Calculated properties

Zn3CdS4 (Amm2); PET-MAD-S 1.6 (machine-learned potential); conventional cell volume: 351.5 Å³; number of atoms in the cell: 16
AgYSrSSe2 (Cmcm); PET-OMat-S+D3(BJ) (machine-learned potential); volume of the conventional unit cell (24 atoms): 567.3 Å³
Fr2Au6Se3S (Cm); r2SCAN; unit cell volume: 768.9 Å³; number of formula units Z: 2; volume per atom: 32.04 Å³
SnGaAgO2 (P-3); r2SCAN+rVV10; cell volume: 882.0 Å³; number of atoms in the cell: 60; volume per atom: 14.70 Å³
AuS2I (C2221); r2SCAN+D4; unit cell volume (16 atoms): 466.4 Å³
In2MgCa (Fm-3m); LDA; unit cell volume (16 atoms): 375.3 Å³
Nb7ZrN8 (C2/m); PET-OMAD-S (machine-learned potential); unit cell volume: 341.5 Å³; number of formula units Z: 2
Pb3HgSTe3 (Amm2); r2SCAN; unit cell volume (16 atoms): 532.6 Å³
TaScN2O (Fmmm); MACE-MPA-0 (machine-learned potential); unit-cell volume: 483.7 Å³; number of atoms in the cell: 40
Sn3Co2Fe (Cmmm); r2SCAN; unit cell volume (12 atoms): 209.8 Å³; volume per atom: 17.48 Å³
Ca2RuSbO6 (C2/m); PBEsol; cell volume V (20 atoms): 238.4 Å³
SnLa3 (I4/mmm); r2SCAN; volume of the conventional unit cell: 257.1 Å³; number of atoms in the cell: 8
Ca2ZrO2 (P4/nmm); r2SCAN; cell volume: 159.9 Å³; number of formula units Z: 2
SnSi3 (P3m1); PET-OMat-S (machine-learned potential); cell volume V: 95.71 Å³; number of formula units Z: 1
BiYLa6O12 (R-3); r2SCAN+rVV10; volume of the conventional unit cell (hexagonal axes, Z = 3): 1059 Å³
Ag2HgGeTe4 (I-4); HISS; volume of the conventional unit cell: 512.0 Å³; number of atoms in the cell: 16
NaInTe2O6 (Pbca); LDA; unit cell volume: 1130 Å³; number of formula units Z: 8
MnGaSi (Pnma); r2SCAN; cell volume (12 atoms): 144.8 Å³
K3RbFr2H6 (Cm); PBEsol; volume of the unit cell: 622.1 Å³; number of formula units Z: 2
RbTlZn2Br6 (C2/c); r2SCAN+rVV10; unit cell volume (40 atoms): 1404 Å³
Ta2GaC MAX phase (P63/mmc); LDA; cell volume: 109.4 Å³; number of atoms in the cell: 8; volume per atom: 13.68 Å³
GaRh6Ni2 (C2/c); r2SCAN; unit-cell volume: 474.8 Å³; number of formula units Z: 4; volume per atom: 13.19 Å³
InB3N4 (P-43m); LDA; unit cell volume: 62.67 Å³; number of atoms in the cell: 8
TiCl2I (Cmcm); rev-vdW-DF2; conventional cell volume (Z = 4): 449.5 Å³